A defect pair of a Zn vacancy and a Mg dopant on a Zn site in monoclinic InGaZnO4 (IGZO) in P2/m, no. 10 (ordered alloy phase) was studied in r2SCAN meta-GGA, where its metastable transition level above valence band (-1/-2) equals 0.45 eV.